First-principles data

crystal & symmetry & method & slope of ln(magnetic moment) vs. ln(volume) & bulk modulus (K) [GPa] \\
\hline
Sc2WFe5B2 & P4/mbm & r2SCAN & 2.06 & 140 \\
Fe₂Pd₉In & P4/mmm & r2SCAN & 0.24 & 176 \\
MnPt₆In & P4/mmm & r2SCAN & 0.60 & 222 \\
La8Ni2C & C2/m & r2SCAN & 3.74 & 21.0 \\
Sc₆Ni₁₆Ge₇ & Fm-3m & r2SCAN & 1.86 & 161 \\
YMnNiP₂ & I-4m2 & r2SCAN & 1.19 & 104 \\
Fe₂RhPt₂ & C2/m & r2SCAN & 0.39 & 222 \\
Pb₂ZnFeO₆ & R3 & r²SCAN+U & 0.02 & 125 \\
NaMn₅S₈ & P1 & r2SCAN & 0.24 & 33.8 \\
CuMnZrS₄ & Imma & r2SCAN & 0.57 & 81.5 \\
Hf₂FeCu₃Al₂ & P3m1 & r2SCAN & 2.34 & 141 \\
ScZr₃In & Cmcm & r2SCAN & 9.94 & 83.6 \\
CuMgRhO₄ & Imma & r2SCAN & 0.04 & 176 \\
Ba₂MgTaO₆ & Fm-3m & r2SCAN & 0.30 & 126 \\
Fe₅Co₃ & I4/mmm & r2SCAN & 0.39 & 203 \\
Sc₄TiAl₃ & P4/mmm & r2SCAN & 0.57 & 79.6 \\
CaCo₄Sn₄Ge₂ & I-42m & r2SCAN & 4.34 & 114 \\
CoRuZnGe & F-43m & r2SCAN & 4.71 & 185 \\
Th₆Mn₂₃ & Fm-3m & r2SCAN & 0.74 & 68.2 \\
Mn₂Fe₇ & P-3m1 & r2SCAN & 0.55 & 140 \\